Calculated properties

melt-quenched amorphous Al11.5Ca9.3Si9.3P7.1O62.8
functional: r2SCAN
remark: a learned potential made the glass
static dielectric constant: 7.13

Sn3MnO (Pm-3m, cubic)
functional: HSE06
lowest optical-branch frequency at the BZ center (negative for an imaginary mode): -139.5 cm^-1